DFT results

We ran PBE on β-SrSi2 [I41/amd] and found that its volume of the conventional unit cell (Z = 4) is 275.5 Å³. We ran r²SCAN on NbMoB2 [Pmc2_1, orthorhombic] and found that its volume of the conventional unit cell (8 atoms) is 86.81 Å³. When K2CaGe2S4 [C2/m, monoclinic] is calculated with PBEsol, the volume of the conventional unit cell is 434.0 Å³ and the number of atoms in the cell is 18. When LaAu2In3 [C2/m, monoclinic] is calculated with r²SCAN, the volume of the conventional unit cell (24 atoms) is 580.6 Å³. We ran r2SCAN+rVV10 on RbK3Te4 [Pmm2, orthorhombic] and found that its volume of the conventional unit cell (8 atoms) is 355.7 Å³. We ran MACE-MPA-0 (machine-learned potential) on TaTiC2 [Pmmn] and found that its volume of the conventional unit cell (Z = 2) is 85.31 Å³. When Fe9Pb2Ge7 [P6/mmm, hexagonal] is calculated with r²SCAN, the volume of the conventional unit cell (18 atoms) is 282.6 Å³. When Bi2SiS5 [I4/mmm] is calculated with r2SCAN+rVV10, the volume of the conventional unit cell is 779.8 Å³ and the number of atoms in the cell is 32. We ran PBEsol on In2GaAlAs2P2 [Cm] and found that its volume of the conventional unit cell (16 atoms) is 383.4 Å³ and its volume per atom is 23.96 Å³. We ran PET-OMat-S (machine-learned potential) on RhNiCuIn [F-43m, cubic] and found that its volume of the conventional unit cell (16 atoms) is 228.4 Å³ and its volume per atom is 14.28 Å³. When CuAl2-type Mo2B is calculated with r2SCAN+SOC, the volume of the conventional unit cell (12 atoms) is 145.7 Å³. When Zr4Ge3Si4P [Amm2, orthorhombic] is calculated with r²SCAN, the volume of the conventional unit cell (24 atoms) is 415.0 Å³. When PbZnTe2 [P6_3mc, hexagonal] is calculated with LDA, the volume of the conventional unit cell is 255.0 Å³, the number of formula units Z is 2 and the volume per atom is 31.88 Å³. When ScGa2AlO6 [R3, rhombohedral] is calculated with PBEsol, the volume of the conventional unit cell (hexagonal axes, 30 atoms) is 295.2 Å³. We ran MACE-MPA-0 (machine-learned potential) on Fe3Co2Ni3B4 [Cm, monoclinic] and found that its volume of the conventional unit cell (Z = 2) is 212.2 Å³. We ran PBEsol on RbAuCl4 [C2/c, monoclinic] and found that its volume of the conventional unit cell is 700.3 Å³ and its number of formula units Z is 4. When Li2PbF6 [P-31m, trigonal] is calculated with r2SCAN+rVV10, the volume of the conventional unit cell (Z = 1) is 99.27 Å³. When C18H19NO2 [P-1] is calculated with r2SCAN+rVV10, the volume of the conventional unit cell is 717.6 Å³, the number of atoms in the cell is 80 and the volume per atom is 8.970 Å³. When Hg4SSeTe2 [I-4] is calculated with MACE-MPA-0 (machine-learned potential), the volume of the conventional unit cell (16 atoms) is 527.6 Å³. We ran SCAN+rVV10 on MnAl [Cmcm, orthorhombic] and found that its volume of the conventional unit cell is 112.2 Å³ and its number of atoms in the cell is 8. When TiAl3 [Pmmm, orthorhombic] is calculated with PBEsol, the volume of the conventional unit cell (4 atoms) is 63.81 Å³ and the volume per atom is 15.95 Å³. When ReB [Cmcm] is calculated with PBE, the volume of the conventional unit cell is 81.68 Å³ and the number of atoms in the cell is 8. When TlFeO2 [P6_3mc, hexagonal] is calculated with r²SCAN, the volume of the conventional unit cell (24 atoms) is 450.0 Å³. When CeNiSn [Pnma] is calculated with r²SCAN, the volume of the conventional unit cell is 259.4 Å³ and the number of atoms in the cell is 12. We ran PBE+D3(BJ) on BiSbS2Te [Cm, monoclinic] and found that its volume of the conventional unit cell (10 atoms) is 271.2 Å³. When LiBF4 [C222_1, orthorhombic] is calculated with r²SCAN, the volume of the conventional unit cell is 309.8 Å³, the number of formula units Z is 4 and the volume per atom is 12.91 Å³. When TiZr4In [P2/m, monoclinic] is calculated with r²SCAN, the volume of the conventional unit cell (6 atoms) is 131.1 Å³. We ran OFR2 on LiScS2 [P-3m1, trigonal] and found that its volume of the conventional unit cell (Z = 1) is 70.44 Å³. We ran r2SCAN+rVV10 on PdGeSeS2 [C2/m] and found that its volume of the conventional unit cell (Z = 4) is 448.4 Å³. When MoBr3 [Pm-3m, cubic] is calculated with r2SCAN+U, the volume of the conventional unit cell (Z = 1) is 143.4 Å³. When Mg5RhPb [P4/mmm, tetragonal] is calculated with r²SCAN, the volume of the conventional unit cell is 147.8 Å³ and the number of atoms in the cell is 7. When Ag2CuAl [P4/mmm, tetragonal] is calculated with r²SCAN, the volume of the conventional unit cell is 60.62 Å³, the number of atoms in the cell is 4 and the volume per atom is 15.16 Å³.